According to r2SCAN, LuIr3B2 (space group P6/mmm) has a net moment per formula unit of 0.00 μB.
At the r2SCAN+D4 level, Hg4O2BrF (space group C2) shows a net moment per formula unit of 0.00 μB.
At the PBEsol level, Mn2PtGe (space group P4/mmm) (remark: other calculations of this phase find no net moment) shows a net moment per formula unit of 4.96 μB.
At the r2SCAN level, La2Ir3Al (space group R-3m) shows a net moment per formula unit of 0.00 μB.
At the r2SCAN+rVV10 level, orthorhombic calcium bismuth niobate shows a net moment per formula unit of 0.00 μB.
At the r2SCAN level, KBaScPoO6 (space group F-43m) shows a net moment per formula unit of 0.00 μB.
According to HSE06, Cr2SSe2 (space group R-3m) (remark: another spin order may be lower) has a net moment per formula unit of 6.0 μB.
At the r2SCAN level, Mn2CoNiGe2 (space group P-6m2) (remark: other calculations of this phase find no net moment) shows a net moment per formula unit of 7.67 μB.
According to r2SCAN, Zr2RuPd2Bi2 (space group I4/mmm) (remark: the magnetic order is undecided) has a net moment per formula unit of 0.11 μB.
At the r2SCAN+rVV10 level, LiAgTe6 (space group P1) shows a net moment per formula unit of 0.00 μB.
At the r2SCAN+rVV10 level, K2PbSnBr2Cl4 (space group P2_1/c) shows a net moment per formula unit of 0.00 μB.
At the WC level, VFePt2 (space group P4/mmm) (remark: doubtful; other calculations of this phase find no net moment) shows a net moment per formula unit of 0.92 μB.